* SrPdAuSi2 (space group I-4m2): MACE-MPA-0 (machine-learned potential) volume of the conventional unit cell (Z = 2) 194.6 Å³
* PbSiN2 (space group #122): PET-MAD-S 1.6 (machine-learned potential) unit cell volume (16 atoms) 214.8 Å³
* Pd2Se3 (space group R-3m): rVV10 unit cell volume (hexagonal axes) 304.8 Å³, number of formula units Z 3
* InAlGaSe3 (space group #8): PET-OMAD-S+D3(BJ) (machine-learned potential) cell volume (24 atoms) 581.1 Å³
* red bronze KMo3O9 (space group #12): vdW-DF3-opt2 cell volume 701.5 Å³, number of atoms in the cell 52
* Bi4Te3S3 (space group R3m): r2SCAN+rVV10 unit cell volume (hexagonal axes) 909.6 Å³, number of atoms in the cell 30, volume per atom 30.32 Å³
* monoclinic perovskite bismuth manganite (space group #15): hybrid DFT (HSE06) cell volume V 500.4 Å³, number of atoms in the cell 40
* Rb2BaPuO5 (space group #71): r2SCAN+U cell volume V 346.3 Å³, number of atoms in the cell 18, volume per atom 19.24 Å³
* Pb8O5(AsO4)2 (space group #12): DFT (r2SCAN) conventional cell volume 1664 Å³, number of formula units Z 4
* MgZnO2 (space group C2/m): MACE-MPA-0 (machine-learned potential) unit-cell volume 238.2 Å³, number of formula units Z 6, volume per atom 9.927 Å³
* Mn3Fe2Co2 (space group #160): hybrid DFT (HSE06) volume of the conventional unit cell (hexagonal axes) 208.5 Å³, number of atoms in the cell 21
* Nb5GaSn2 (space group #140): r2SCAN+rVV10 conventional cell volume 583.7 Å³, number of formula units Z 4
* Cs2VBr4Cl2 (space group #69): r2SCAN+U+rVV10 volume of the conventional unit cell 1140 Å³, number of formula units Z 4
* AlB3N2P2 (space group #44): GFN1-xTB (tight binding) cell volume 212.0 Å³, number of formula units Z 2
* KIn3F4 (space group #6): AM05 conventional cell volume (Z = 1) 163.1 Å³
* gallium dibromide (GaBr2) (space group #161): r2SCAN+rVV10 volume of the unit cell (hexagonal axes, 108 atoms) 3330 Å³
* TiAlO3 (space group P63/mmc): DFT (PBEsol) cell volume V 102.3 Å³, number of atoms in the cell 10, volume per atom 10.23 Å³
* Sc4GeSe2S (space group #10): hybrid DFT (HSE06) volume of the unit cell 158.3 Å³, number of formula units Z 1
* Ta6TiVCo4 (space group #38): DFT-LDA conventional cell volume 342.8 Å³, number of atoms in the cell 24
* Fe2GeSi (space group P21): MACE-MPA-0 (machine-learned potential) unit cell volume (8 atoms) 93.76 Å³
* Ga7P6Sb (space group Cm): DFT (r2SCAN) volume of the unit cell 595.8 Å³, number of formula units Z 2, volume per atom 21.28 Å³
* HfCrAl4 (space group Pmma): MACE-MPA-0 (machine-learned potential) cell volume 196.8 Å³, number of atoms in the cell 12
* TaTiWMo (space group #99): r2SCAN+SOC unit cell volume 65.15 Å³, number of formula units Z 1
* sulvanite Cu3NbTe4 (space group #215): r2SCAN+rVV10 unit cell volume (Z = 1) 206.0 Å³, volume per atom 25.75 Å³